Calculated properties

* CsKAgSb [#11], -3.6% (001) biaxial strain: DFT-HSE06 (remark: without LO-TO splitting) highest Γ-point phonon frequency 190 cm⁻¹
* MoCuAl [#74]: EAM (force field) (remark: without LO-TO splitting) highest Γ-point phonon frequency 444 cm⁻¹
* BaSr5Si2O10 [#42], -1.2% (001) biaxial strain: DFT-PBEsol (remark: without LO-TO splitting) highest Γ-point phonon frequency 923 cm⁻¹
* orthorhombic ZnSnN2 [Pna21]: DFT-r2SCAN (remark: without LO-TO splitting) highest Γ-point phonon frequency 667 cm⁻¹